DFT results

Crystal; Symmetry; Case; Functional; Remark; Result; observed
BaAgGa6; P4/mmm; -; r2SCAN; -; compression modulus 60 GPa; -
CoSb3 (cobalt antimonide); Im-3, no. 204; -; r2SCAN; -; me* 0.54 mₑ; electron mass 1.65 m_e (single crystal, n-type, approximate, from transport)
Ag2SiSe3; Cmc21; -; r2SCAN + SOC; The undoped crystal's own electrons and holes change the coefficient by 10 μV/K or more up to 10¹⁸ per cm³ at 900 K, and the second set's often at heavier doping and lower temperature too. Those values hang on the gap, and on giving electrons and holes the same relaxation time. r2SCAN usually makes a gap too narrow. HSE06 gives these bands a gap of 1.47 eV; "Seebeck coefficient at zero doping and 600 K with 1/τ(E) ∝ DOS(E) -781 μV K⁻¹; Seebeck coefficient at zero doping and 900 K with 1/τ(E) ∝ DOS(E) -522 μV K⁻¹"; -
Si; -; substitutional C complexed with substitutional Zn (C(Si)–Zn(Si)); r2SCAN; -; "(0/−) acceptor level above the valence band 0.16 eV; (−/2−) double acceptor level above the valence band 0.47 eV"; -